Calculated properties

Sc3SnS6 [R-3] / DFT-HSE06 / calculated minimum direct energy gap: 0.77 eV / calculated band gap in the presence of spin-orbit coupling: 0.77 eV / calculated spin-orbit-corrected direct band-gap energy: 0.77 eV
Ta2V2CN [P3m1] / r2SCAN+SOC / formation energy per atom: -0.79 eV atom⁻¹
LaRu2Si [Cmcm], P = 16 GPa / DFT-r2SCAN / unit cell dimension a: 4.184 angstrom / unit-cell parameter b: 15.75 angstrom / lattice parameter c: 4.206 angstrom / ρ: 8.845 g/cc / mean nearest-neighbor separation: 2.500 angstrom / d_min(Si–first shell): 2.353 angstrom
KYZnBr6 [P-31c] / r2SCAN+rVV10 / conduction-band effective mass parallel to the ab plane: 0.93 m_e / electron effective mass along c: 10 m_e
Ti2HgI2Br2 [C2/m] / DFT-HSE06 (remark: doubtful: it includes the strain energy of another functional's geometry) / enthalpy of mixing ΔH_mix from the C2/m end members Ti2HgBr4 and Ti2HgI4: 6.021 meV/atom
(H3S)(BF4) [P-1] / r2SCAN+rVV10 / average electron effective mass: 2.30 m_e
Ra2MgBi2 [Ibam] / r2SCAN+rVV10 / Vzz(Ra): -6.75 ×10²¹ V/m² / Ra quadrupolar asymmetry parameter ηQ: 0.06 / Vzz(Mg): -0.115 ×10²¹ V/m² / Mg quadrupolar asymmetry parameter ηQ: 0.69 / Mg NQCC (absolute value): 0.552 MHz / position of the highest-frequency peak in the magnesium NQR spectrum: 0.154 MHz
zinc-blende GaP [F-43m], Si on Ga's site next to interstitial H / DFT-HSE06 / (+2/0) defect level above the top of the valence band: 0.58 eV / (+2/0) defect level below the bottom of the conduction band: 1.66 eV
CaCu2Ge [P63/mmc] / DFT-r2SCAN / Cu 3d PDOS per atom integrated over occupied states: 9.8 / normalized first moment of the occupied Cu 3d projected density of states about EF: -3.51 eV / Ge 4s PDOS per atom integrated over occupied states: 1.6 / normalized first moment of the occupied Ge 4s projected density of states about EF: -9.27 eV / Ge 4p PDOS per atom integrated over occupied states: 3.9 / normalized first moment of the occupied Ge 4p projected density of states about EF: -3.26 eV
Ca3MoO6 [P21/c], electrons / r2SCAN + SOC / (S²σ/τ)_max at room temperature: 13 ×10¹⁰ W/(m K² s) / (S²σ/τ)_max at T = 600 K: 28 ×10¹⁰ W/(m K² s) / (S²σ/τ)_max at T = 900 K: 33 ×10¹⁰ W/(m K² s)
USbS [I4/mmm] / DFT-PBEsol / average volume per atom: 22.0 Å3/atom
Sr3Mg4Ag4 [Immm] / DFT-r2SCAN / unscreened Drude plasma energy: 4.05 eV / lowest of the three principal unscreened plasma energies: 3.67 eV / lowest-energy plasmon: 4.89 eV / energy width of the transparent range above the plasmon: 0.00 eV / localized surface plasmon resonance quality factor −ε1/ε2 at 633 nm: 1.5 / absorptance averaged over the solar spectrum in the opaque limit: 24 %